First-principles data

At the r2SCAN+rVV10 level, PbPo (Fm-3m) shows a net magnetic moment of 0.00 μB per formula unit.
According to r2SCAN+U+rVV10, NiO6SnZr (Pca2_1) has a total spin moment of 0.00 μB/formula unit.
According to r2SCAN, Mo3Si4Tb2 (P2_1/c) (remark: 4f moments left out) has a magnetic moment per formula unit of 0.00 μB.
According to HSEsol, K2NaAlP2 (Ibam) has a total magnetization of 0.00 μB per formula unit.
According to HSE06, Tm2AlS (Cmcm) (remark: 4f moments left out) has a total magnetization of 0.00 μB per formula unit.
At the r2SCAN level, CCo2Ir7 (P-3m1) shows a magnetic moment per formula unit of 0.00 μB.
At the r2SCAN level, La2O6VZn (R-3) (remark: another spin order may be lower) shows a magnetic moment per formula unit of 1.0 μB.
At the r2SCAN level, O6RuTeTl (P312) (remark: other calculations of this phase find no net moment) shows a magnetic moment of 1.25 μB per formula unit.
At the r2SCAN+rVV10 level, C11H14Cl2F4N2OOs (P-1) shows a total spin moment of 2.00 μB/formula unit.
At the r2SCAN+rVV10 level, F6NO2Sb (Cmmm) shows a total magnetization of 0.00 μB per formula unit.
At the r2SCAN level, Be2O5Sr3 (P2_1/c) shows a total magnetization of 0.00 μB per formula unit.
At the r2SCAN+rVV10 level, Cl6CoTi (R3) (remark: another spin order may be lower) shows a total spin moment of 3.00 μB per formula unit.